Computed values

According to DFT-r2SCAN, Lu$_{4}$Sr$_{3}$O$_{9}$ [R3, #146] (remark: signs depend on the cell's orientation) has a r33 (electronic contribution) of -0.16 pm/V, a r11 (electronic contribution) of 0.57 pm/V, a r13 (electronic contribution) of -0.04 pm/V, a r51 (electronic contribution) of -0.04 pm/V, a r22 (electronic contribution) of 0.08 pm/V and a r41 (electronic contribution) of 0.00 pm/V.
According to DFT-r2SCAN, Hf3Sn [P63/mmc] has an average Hf Bader charge of 0.47 e and an average Sn Bader charge of -1.40 e.
At the DFT-HSE06 level, the Al-Nb pair (AlHf–NbHf) in baddeleyite-type HfO$_{2}$ shows a binding energy of the complex (energy cost of separating the pair) for (Al$_{Hf}$-Nb$_{Hf}$)$^{+1}$ formed from Al$_{Hf}^{0}$ + Nb$_{Hf}^{+1}$ of 0.20 eV, a binding energy of the complex (energy cost of separating the pair) for (Al$_{Hf}$-Nb$_{Hf}$)$^{0}$ formed from Al$_{Hf}^{-1}$ + Nb$_{Hf}^{+1}$ of 0.43 eV, a binding energy of the complex (energy cost of separating the pair) for (Al$_{Hf}$-Nb$_{Hf}$)$^{-1}$ formed from Al$_{Hf}^{-1}$ + Nb$_{Hf}^{0}$ of 0.08 eV and a binding energy of the complex (energy cost of separating the pair) for (Al$_{Hf}$-Nb$_{Hf}$)$^{-2}$ formed from Al$_{Hf}^{-1}$ + Nb$_{Hf}^{-1}$ of -0.11 eV.
At the DFT-r2SCAN level, Y3Ag4 [I4/mmm] shows a mean Y Bader volume of 19.0 Å^3 and a mean Ag Bader volume of 25.5 Å^3.
According to DFT-r2SCAN, Cu$_{2}$La$_{2}$O$_{2}$TeS [P4mm, #99] has a distance to the convex hull of 25 meV atom⁻¹, an energy of cohesion of 5.48 eV atom⁻¹, a density ρ of 6.62 g cm⁻³ and a SOC-corrected formation energy of -2.163 eV atom⁻¹.
At the DFT-r2SCAN level, ZnCu$_{6}$Au [P4/mmm, #123] shows a density ρ of 10.69 g cm⁻³, an avg. NN distance r$_{NN}$ of 2.560 Å, a cell parameter a of 5.212 Å, a unit cell dimension c of 3.681 Å and a ⟨d⟩ from the Au site to its 12 NNs of 2.633 Å.
At the r2SCAN+rVV10 level, R3m GeTe(11-20) on C2/m HgCdO2(010) shows a W$_{sep}$ of 1.39 J/m2, a minimum interfacial distance of 1.78 Å and an interfacial dipole shift of 0.654 eV.
According to DFT-r2SCAN, Y7Te [Cmcm] has a total m$_{s}$ (with SOC) of 0.45 μB per formula unit.
At the DFT-r2SCAN level, Ru$_{4}$CaNa$_{2}$P$_{4}$ [I4/mmm, #139] shows a density ρ of 5.43 g cm⁻³, an energy of cohesion of 4.74 eV atom⁻¹ and a N(E$_{F}$) of 0.304 per eV per atom.
At the DFT-r2SCAN level, CoHfSi$_{3}$ [Cmmm, #65] shows a modulus of rigidity (G) of 100 GPa, a Young's modulus E of 251 GPa, a Poisson's coefficient ν of 0.25, a density ρ of 7.32 g cm⁻³, a hydrostatic bulk modulus of 166 GPa and a universal anisotropic index of 0.14.
According to DFT-r2SCAN, MgCa$_{2}$F$_{6}$ [P4$_{2}$/mnm, #136] (calculated at 300 K) has a median mean free path Λ of thermal energy carriers of 7.6 nm, a median v$_{g}$ of heat-carrying phonons of 3.0 km s⁻¹ and a median phonon lifetime (heat-carrying modes) of 2.2 ps.
At the r2SCAN+rVV10 level, C$_{22}$H$_{28}$MnN$_{6}$O$_{10}$S$_{2}$ [P$\bar{1}$, #2] shows a total magnetic moment per atom of 0.1 Bohr magnetons per atom.